DFT results

Calculations on intermetallic HfPt₂Al in Fm3̄m, No. 225 with HSE12s yield a volume of the unit cell (16 atoms) of 264.2 Å³. Calculations on InGaAs₂ (indium gallium arsenide) in P3m1, No. 156 with PBE yield a unit-cell volume of 106.8 Å³ and a number of formula units Z of 1. With rigid-ion Morse (force field), we obtain for LiNbO3-type MgTiO3 in R3c a volume of the conventional unit cell (hexagonal axes, Z = 6) of 308.6 Å³ and a volume per atom of 10.29 Å³. Calculations on 3R-molybdenum(IV) sulfide in R3m, No. 160 with r2SCAN+rVV10 yield a unit cell volume (hexagonal axes) of 162.1 Å³, a number of atoms in the cell of 9 and a volume per atom of 18.01 Å³. With r2SCAN, we obtain for Ca6Zn2N in P21/c a unit-cell volume (Z = 2) of 502.7 Å³. Calculations on CsPbCO₃H in P6̄m2, No. 187 with r2SCAN yield a unit cell volume (Z = 1) of 125.6 Å³. With r2SCAN, we obtain for intermetallic Ti₂PdAg in Fm3̄m, No. 225 a unit-cell volume of 266.3 Å³, a number of formula units Z of 4 and a volume per atom of 16.64 Å³. Calculations on FeIr8 in I4/mmm with r2SCAN yield a volume of the conventional unit cell (Z = 2) of 252.2 Å³ and a volume per atom of 14.01 Å³. With r2SCAN+D3(BJ), we obtain for Al3InSe8 in Cm a cell volume V of 558.0 Å³ and a number of formula units Z of 2. Calculations on Al1 Cd4 In1 Si2 Sr2 in C2, No. 5 with PBEsol yield a cell volume of 462.4 Å³ and a number of formula units Z of 2. With SevenNet-l3i5 (machine-learned potential), we obtain for ordered Zn₀.₅Hg₀.₅Te in R3m, No. 160 a cell volume (hexagonal axes) of 397.1 Å³ and a number of atoms in the cell of 12. With r2SCAN, we obtain for scandium disilicide in I4₁/amd, No. 141 a unit cell volume (Z = 4) of 207.0 Å³.